Simulation summary

compound, space group, case, method, result
C21H48N3NaZn, P1, -, r2SCAN+rVV10, field gradient Vzz (Na) -2.97 ×10²¹ V/m²; field gradient's asymmetry (Na) 0.34; quadrupole coupling size (Na) 7.47 MHz; highest NQR line (Na) 3.81 MHz; field gradient Vzz (Zn) 25.3 ×10²¹ V/m²; field gradient's asymmetry (Zn) 0.37
TlHgN3O6, R3, -, DFT-r2SCAN, hole mass (harmonic mean over directions) 1.465 m_e
MgAg2Ga, P4/mmm, -, DFT-r2SCAN, colour CIELAB (L*) 90; colour CIELAB (a*) 1; colour CIELAB (b*) 13; colour CIELAB (C*) 13
BaRh2In2, I4/mmm, -, DFT-r2SCAN, volume 24.1 Å³ per atom
MgIrGa5, P4/mmm, -, DFT-r2SCAN, wavelength (dip in reflectance) 690 nm; reflectance (dip in reflectance) 60 %
monoclinic Y2O3, C2/m, at 600 K, DFT-r2SCAN, cubic forces at classical thermal displacements percent of harmonic 20; four phonon percent of heat carrying phonons scattering 20; tunnelling percent of conductivity 31
strontium tin nitride (Sr6Sn2N), P-3m1, -, DFT-r2SCAN, electrons outside the atoms per formula unit 0.38
cadmium tin bromide (Cd2SnBr6), C2/m, -, r2SCAN+rVV10, "electrons per atom (filled shells, Cd 4d) 10; band centre from the valence band top (filled shells, Cd 4d) -8.19 eV; electrons per atom (filled shells, Sn 5s) 2.0; band centre from the valence band top (filled shells, Sn 5s) -5.04 eV; electrons per atom (filled shells, Sn 5p) 1.5; electrons per atom (filled shells, Br 4p) 5.5"
"tetragonal InGaAs2(112) [zincblende (110)] on orthorhombic LaYO3(001), fit 4", -, -, r2SCAN+rVV10, work of separation 1.40 J/m²; shortest distance across 1.90 Å
Mn-Pt-Pd compound MnPtPd2, P4/mmm, -, SevenNet-l3i5 (machine-learned potential), formation energy -0.29 eV per atom
La3BO3N2, Pnma, T = 300 K, DFT-r2SCAN, lattice thermal conductivity within one 100 nm grain (a) 1.9 W/(m K); lattice thermal conductivity within one 100 nm grain (b) 3.3 W/(m K); lattice thermal conductivity within one 100 nm grain (c) 1.9 W/(m K)
lanthanum rhodium phosphide (LaRhP), I41md, -, DFT-r2SCAN, resistivity times mean free path along worst axis 29.4 ×10⁻¹⁶ Ω m²